Simulation summary

formula, space group, case, method, remark, result
AcCoC₂, P4₁, -, DFT-HSE06, -, calculated band gap 0.58 eV
Sr₂Pd₆ZnB, R3̄m, -, DFT-r2SCAN, -, states at the Fermi level 0.28 per eV per atom
Ba₃SrSi₂, Pmc2₁, mobile electrons, r2SCAN + spin-orbit coupling, "The undoped crystal's own electrons and holes change the coefficient by 10 μV/K or more up to 10¹⁸ per cm³ at 600 K and up to 10¹⁹ at 900 K, and the second set's often at heavier doping and lower temperature too. Those values hang on the gap, and on giving electrons and holes the same relaxation time. r2SCAN usually makes a gap too narrow. HSE06 gives these bands a gap of 0.60 eV", Seebeck coefficient at 300 K (doping 1e+18 per cm³) -423 μV/K; Seebeck coefficient at 300 K (doping 1e+19 per cm³) -232 μV/K; Seebeck coefficient at 300 K (doping 1e+20 per cm³) -83 μV/K; Seebeck coefficient at 300 K (doping 1e+21 per cm³) -33 μV/K
TiNiCu, Pnma, -, DFT-r2SCAN, -, nearest neighbours (Cu–Cu) 2.48 Å; nearest neighbours (Ti–Ni) 2.50 Å
Gd2Be2GeSi, P-6m2, -, DFT-r2SCAN, -, states at the Fermi level per eV per atom of its element (Gd 5d) 0.72; states at the Fermi level per eV per atom of its element (Gd 4f) 0.016; states at the Fermi level per eV per atom of its element (Ge 4s) 0.004; states at the Fermi level per eV per atom of its element (Ge 4p) 0.074; states at the Fermi level per eV per atom of its element (Si 3p) 0.079
Sr₂RhPt₃, R3̄m, -, DFT-r2SCAN, -, states at the Fermi level per eV per atom of its element (Sr 4d) 0.10; states at the Fermi level per eV per atom of its element (Rh 4d) 0.55; states at the Fermi level per eV per atom of its element (Pt 5d) 0.33
BaAg₂S₂, P3̄m1, S vacancy (V_S), r2SCAN with HSE06 band edges, further charges may be stable, zero phonon line (electron capture at charge +1) 1.27 eV; relaxation energy (electron capture at charge +1) 0.63 eV; mean phonon energy (electron capture at charge +1) 15 meV; lower bound on the Huang Rhys factor (electron capture at charge +1) 41.7; classical barrier to nonradiative capture (electron capture at charge +1) 0.16 eV; emission peak if radiative (electron capture at charge +1) 0.64 eV
(001)-oriented Rh₂CoSn surface, I4/mmm, terminated by a half layer of CoSn over 2 Rh, DFT-r2SCAN, -, work function 4.38 eV
C₆H₉ClN₂O₆S, P2₁, -, r2SCAN+rVV10, -, formation energy -0.29 eV per atom
Ba₂NdSbO₆, R3̄, "H interstitial defect (Hᵢ), growth conditions most conducive to defect formation", r2SCAN with HSE06 band edges, -, formation energy with Fermi level in mid gap 1.30 eV
InCrO₄Cl, C2/m, -, DFT-r2SCAN, -, formation energy -1.71 eV per atom
TiMnPt14, P4/mmm, -, DFT-r2SCAN, -, field gradient Vzz (Ti) -1.38 ×10²¹ V/m²; field gradient's asymmetry (Ti) 0.00; quadrupole coupling size (Ti) 8.21 MHz; highest NQR line (Ti) 1.76 MHz; field gradient Vzz (Mn) -0.22 ×10²¹ V/m²; field gradient's asymmetry (Mn) 0.00